Calculated properties

crystal & symmetry & case & method & remark & result & measured \\
\hline
MgZn4S5 (magnesium zinc sulfide) & No. 36 & - & r2SCAN & - & atomic volume 20.2 Å3/atom & - \\
9R-barium manganese trioxide(10-14) & - & a half-occupied layer of O termination above Mn, from the bulk band edges & HSE06 & - & E_vac − E_CBM 3.31 eV & - \\
FeNb2O6 & P42/mnm & - & r2SCAN+U & - & calculated Eg^dir 1.41 eV & FeNb2O6 (columbite, Pbcn): band gap 2.08 eV (Fe2+ to Nb5+ charge transfer) \\
P2/c ZnWO4(010) on F-43m GaN(110) & - & - & r2SCAN+rVV10 with HSE06 band edges & - & valence band offset ΔEv (positive if lower in GaN) -1.71 eV; conduction band offset ΔEc (positive if lower in GaN) -0.367 eV & - \\
monoclinic zirconium(IV) oxide & No. 14 & complex formed by Ga on the Zr site and Sr on the Zr site & HSE06 & the host may rearrange around Ga_Zr–Sr_Zr(0) & magnetic moment (q = 0) 1 Bohr magnetons & - \\
Rb3Pd2O4 (rubidium palladium oxide) & No. 63 & - & r2SCAN & - & local magnetic moment on O 0.12 Bohr magnetons & - \\
Ca-Ti compound Ca2Ti & No. 13 & - & optB86b-vdW & - & D_calc 2.38 g/cm³; energy relative to the most stable decomposition products 482 meV atom⁻¹; DOS at EF 1.13 per eV per atom & - \\
MnCo6P4 (manganese cobalt phosphide) & No. 187 & - & r2SCAN & metallic, and in good metals electrons carry most of the heat & K/μ 2.11; longitudinal sound velocity vL 6.98 km/s; vt 3.76 km/s; average elastic wave velocity vm 4.20 km/s; Debye characteristic temperature 562 K; minimum lattice thermal conductivity 1.6 W/(m K) & - \\
CaK2H3F & No. 71 & (001) biaxial strain, ε = +0.5% & PET-MAD-S 1.6 (machine-learned potential) & - & lowest optical phonon frequency at Γ (imaginary shown as negative) 59.61 cm-1 & - \\
PmBa2SbO6 & No. 225 & - & HSE06 & 4f levels left out & calculated band gap 5.72 eV & - \\
cadmium silicon diphosphide chalcopyrite & - & -0.8% strain applied along the [110] axis & WC & - & electron effective mass m* 0.33 m₀ & - \\
WMoSeS3 & P3m1 & - & r2SCAN+rVV10 & - & number of electrons in occupied 5d states per W atom 5.0; centroid of the occupied W 5d PDOS (E_VBM = 0) -3.47 eV; number of electrons in occupied 4d states per Mo atom 5.1; centroid of the occupied Mo 4d PDOS (E_VBM = 0) -3.82 eV; number of electrons in occupied 4p states per Se atom 4.2; centroid of the occupied Se 4p PDOS (E_VBM = 0) -3.52 eV & - \\
RaPtH6 (radium platinum hydride) & No. 166 & - & r2SCAN & - & hull distance 0.0 meV atom⁻¹; energy of cohesion 3.17 eV/atom; D_calc 6.89 g/cm³; formation energy with SOC -0.530 eV/atom & - \\
Mg2La3Sb3O14 & No. 166 & - & r2SCAN & - & formation energy from the elements -2.68 eV/atom & - \\
Cs3AgCa2F9 (cesium silver calcium fluoride) & No. 12 & - & HSE06 & - & max. abs. magnetic moment per Ag atom (within atomic spheres) 0.64 Bohr magnetons; max. abs. magnetic moment per F atom (within atomic spheres) 0.10 Bohr magnetons & - \\
CdAsP & No. 24 & - & r2SCAN+rVV10 & - & equilibrium crystal shape (ECS) elongation 1.059; degree of flatness of the equilibrium particle shape 1.05; largest {hkl} Wulff area fraction 51 %; mean specific surface energy of the Wulff polyhedron 0.73 J m⁻²; formation energy E_f of 5 nm NPs 0.008 eV/atom; equilibrium crystal shape (ECS) sphericity Ψ 0.93 & - \\
TiAl3(001) with a HfSiS(001) overlayer & - & - & r2SCAN+rVV10 & - & ideal work of separation (W_sep) 1.62 J m⁻²; minimum distance across the interface d_min 2.33 angstrom; work function difference (HfSiS minus TiAl3) 0.34 eV & - \\
AgLiY2Sr2Se6 & No. 38 & - & PBEsol & - & lowest optical phonon frequency at Γ (imaginary shown as negative) 38.30 cm-1; average high-frequency dielectric constant 7.172; static refractive index n(0) averaged over directions 2.678 & - \\
Sc3Pd2 & P4/mbm & - & r2SCAN & - & spectral reflectance R(λ) at 450 nm 37 %; spectral reflectance R(λ) at 550 nm 52 %; spectral reflectance R(λ) at 633 nm 59 %; spectral reflectance R(λ) at 650 nm 60 % & - \\
Ti-Ru-In compound Ti5Ru4In & No. 123 & - & r2SCAN & metallic, and in good metals electrons carry most of the heat & K/μ 1.96; longitudinal sound velocity vL 6.06 km/s; vt 3.34 km/s; average elastic wave velocity vm 3.72 km/s; Debye characteristic temperature 446 K; minimum lattice thermal conductivity 1.1 W/(m K) & - \\
BaZnSn2Se6 (barium zinc tin selenide) & No. 15 & - & r2SCAN+rVV10 & - & hull distance 82 meV atom⁻¹; energy of cohesion 3.56 eV/atom; D_calc 5.14 g/cm³; formation energy with SOC -0.849 eV/atom & - \\
V5Co8 & R-3m & - & r2SCAN & - & net spin moment 0.75 μB per atom & - \\
CaZrSb2 (calcium zirconium antimonide) & No. 160 & - & r2SCAN+rVV10 & - & unscreened Drude ħω_p 2.80 eV; lowest principal unscreened plasma frequency 2.63 eV; first (lowest) plasmon energy 15.05 eV; opaque-surface solar absorptance α_sol 57 %; VLT (10 nm film) 43 %; spectral width of the indefinite-permittivity range 0.00 eV & - \\
GaAlAs2 (gallium aluminum arsenide) & No. 115 & +3.6% shear deformation between [100] and [001] & PBEsol & doubtful & low-frequency dielectric constant 13.5 & - \\
MnAlB4 & P6/mmm & - & r2SCAN & - & highest magnetic moment on any atom 3.38 Bohr magnetons; μ_0M_s 0.00 T; abs(P(EF)) 0.00 %; energetic preference for ferromagnetism over the lowest-lying alternative ordering -42 meV per magnetic atom & - \\
ZnLaPO & No. 129 & Mg on the La site, under the most favorable growth conditions for the defect & r2SCAN with HSE06 band edges & - & formation energy at the VBM for charge state 0 2.11 eV; formation energy at the VBM for charge state -1 2.12 eV & - \\
rhombohedral Al2O3(0001) with a PtCoO2(0001) overlayer & - & - & r2SCAN+rVV10 & this method failed a lab check: work of separation & ideal work of separation (W_sep) 2.26 J m⁻² & - \\
CrO5Se & No. 2 & absolute temperature 300 K & r2SCAN & - & median mean free path of heat-carrying phonons 15 nm; median vg of heat-carrying phonons 3.2 km/s; thermal-conductivity-weighted median phonon lifetime 4.9 ps & - \\
MnAl2O5 (manganese aluminum oxide) & No. 9 & - & r2SCAN & - & net spin moment 0.38 μB per atom & - \\
Ca2Zr3O8 (calcium zirconium oxide) & No. 12 & - & r2SCAN & - & nearest-neighbour Zr–O distance 2.04 angstrom; nearest-neighbour Ca–O distance 2.35 angstrom & - \\
largely disordered Y3Ni on amorphous ZrO2 with 2 O/nm² between them & - & - & r2SCAN with HSE06 band edges & a learned potential made the glass; doubtful & p-type Schottky barrier height 4.414 eV & - \\
Ti3ZnC2 (titanium zinc carbide) & No. 194 & - & PBEsol & - & atomic volume 12.3 Å3/atom & - \\